1. Au2CuSn (R3m), Zn_Au defect (11-fold site), 12.5% Zn-doped: r²SCAN+SOC electronic density of states near the Fermi level (within about 0.4 eV) 0.331 states/eV per atom
2. Pt5SSe5Te4 (P3m1): r²SCAN-L electronic density of states near the Fermi level (within about 0.4 eV) 0.319 states/eV per atom
3. LaZrN2 (R-3m), P_N defect, 1 in every 14 substituted: HSE06 hybrid DFT electronic density of states near the Fermi level (within about 0.4 eV) 0.230 states/eV per atom
4. Ba6NiCu (P-31c): HSE06 hybrid DFT electronic density of states near the Fermi level (within about 0.4 eV) 0.784 states/eV per atom
5. MoWCoNi2Si4 (C2), ordered C2 structure with 0% unlike-atom pairs: HSEsol+SOC electronic density of states near the Fermi level (within about 0.4 eV) 0.327 states/eV per atom
6. SnSi3C2Ge2 (Pm), In_Sn defect (site 1 of 2), 1 in every 4 substituted: DFT (PBEsol) electronic density of states near the Fermi level (within about 0.4 eV) 0.115 states/eV per atom
7. Pd8Zn2Sb (C2/m): optPBE-vdW electronic density of states near the Fermi level (within about 0.4 eV) 0.471 states/eV per atom
8. trivanadium tetrasulfide (P63/m): N12 electronic density of states near the Fermi level (within about 0.4 eV) 0.613 states/eV per atom
9. Hf3Ta2S5Se5 (P3m1), I substituting for S (site 1 of 5), 1 in 15: optB88-vdW electronic density of states near the Fermi level (within about 0.4 eV) 0.320 states/eV per atom
10. Mg4LaY (F-43m): r²SCAN+SOC electronic density of states near the Fermi level (within about 0.4 eV) 0.928 states/eV per atom
11. Sc4IrCu2Zn (R-3m): r2SCAN meta-GGA electronic density of states near the Fermi level (within about 0.4 eV) 0.622 states/eV per atom
12. Hf2CoNi2Si4 (P3m1): r2SCAN meta-GGA electronic density of states near the Fermi level (within about 0.4 eV) 0.493 states/eV per atom
13. Hf5TaC2 (P3m1), neutral H interstitial, 32-atom cell: HSE06 hybrid DFT electronic density of states near the Fermi level (within about 0.4 eV) 0.520 states/eV per atom
14. Ca2NiZn7 (P-4m2), Va_Ca^{×} defect, calculated in a cell of 30 atoms: DFT (PBEsol) electronic density of states near the Fermi level (within about 0.4 eV) 0.468 states/eV per atom
15. NaCl-type indium monoarsenide, Ni_In defect, 1 in every 16 substituted: r2SCAN meta-GGA electronic density of states near the Fermi level (within about 0.4 eV) 0.476 states/eV per atom
16. W2TiMoS8 (Pmm2), P_S defect (next to 2 Mo and 1 W), 1 in every 32 substituted: rVV10 electronic density of states near the Fermi level (within about 0.4 eV) 0.381 states/eV per atom